Computed values

triclinic Rb4Re2O9 [P1]; r2SCAN0; cell volume V 300.9 Å³; number of atoms in the cell 15; volume per atom 20.06 Å³